Calculated properties

compound, space group, method, result
tetragonal Na12O5Cl2, I4/mmm, r2SCAN+rVV10, volume of the conventional unit cell (38 atoms) 609.9 Å³
monoclinic Ga4AlBN4BiSb, Cm, r2SCAN+SOC, volume of the conventional unit cell (24 atoms) 357.5 Å³; volume per atom 14.89 Å³
trigonal Rb3Li2PuBr9, P-3m1, r2SCAN+U, volume of the conventional unit cell (Z = 1) 503.0 Å³
tetragonal Zr4Ag4Si3Ge5, I4mm, PET-OMAD-S (machine-learned potential), volume of the conventional unit cell 549.2 Å³; number of formula units Z 2